Ba3In2Si2 (No. 71) by r2SCAN meta-GGA → shear modulus of elasticity 22.0 GPa, Young's modulus E 54.7 GPa, ν 0.24, crystal density 4.86 g/cm3, bulk modulus −V(∂P/∂V) 35.3 GPa, universal anisotropic index 0.45
Mn2Au5 (No. 12) by r2SCAN meta-GGA → shear modulus of elasticity 38.8 GPa, Young's modulus E 106 GPa, ν 0.37, crystal density 15.4 g/cm3, bulk modulus −V(∂P/∂V) 137 GPa, universal anisotropic index 1.2
Hf4CoPd5Sn4 (No. 111) by r2SCAN meta-GGA → shear modulus of elasticity 48 GPa, Young's modulus E 130 GPa
Y3Mg5 (No. 65) by r2SCAN meta-GGA → shear modulus of elasticity 27 GPa, Young's modulus E 67 GPa
strontium dibromide (SrBr2) (No. 85) by r2SCAN meta-GGA → shear modulus of elasticity 13 GPa, Young's modulus E 33 GPa
MnPd7 (Fm-3m) by r2SCAN meta-GGA → shear modulus of elasticity 57.3 GPa, Young's modulus E 155 GPa, ν 0.35, crystal density 11.1 g/cm3, bulk modulus −V(∂P/∂V) 175 GPa, universal anisotropic index 0.88
BaGaAsO (No. 186) by r2SCAN meta-GGA → shear modulus of elasticity 31.7 GPa, Young's modulus E 80.5 GPa, ν 0.27, crystal density 5.37 g/cm3, bulk modulus −V(∂P/∂V) 58.1 GPa, universal anisotropic index 0.04
La2ScSnC (No. 123) by r2SCAN meta-GGA → shear modulus of elasticity 47.5 GPa, Young's modulus E 118 GPa, ν 0.24, crystal density 5.92 g/cm3, bulk modulus −V(∂P/∂V) 74.2 GPa, universal anisotropic index 0.52
Sc2TlC (No. 194) by r2SCAN meta-GGA → shear modulus of elasticity 55 GPa, Young's modulus E 137 GPa
pentacopper silicide (Cu5Si) (No. 8) by r2SCAN meta-GGA → shear modulus of elasticity 52.5 GPa, Young's modulus E 142 GPa, ν 0.35, crystal density 8.26 g/cm3, bulk modulus −V(∂P/∂V) 162 GPa, universal anisotropic index 0.52 [experimental value: Cu5Si (cubic, P4332): density 7.9 g/cm³]
Pd2AuBi4 (No. 166) by r2SCAN+rVV10 → shear modulus of elasticity 18.2 GPa, Young's modulus E 51.2 GPa, ν 0.41, crystal density 12 g/cm3, bulk modulus −V(∂P/∂V) 89.8 GPa, universal anisotropic index 1.5
Ca3Co8B6 (No. 69) by r2SCAN meta-GGA → shear modulus of elasticity 111 GPa, Young's modulus E 275 GPa, ν 0.24, crystal density 5.85 g/cm3, bulk modulus −V(∂P/∂V) 178 GPa, universal anisotropic index 0.11